Q: What does r2SCAN+U give for cadmium nickel fluoride (Cd3Ni2F12) (space group R3)?
A: The ρ is 5.00 g/cm³ and the energy relative to competing phases is 37 meV atom⁻¹.